Simulation summary

r2SCAN predicts that V3BN [Pnma] has a unit cell volume of 194.0 Å³ and a number of atoms in the cell of 20.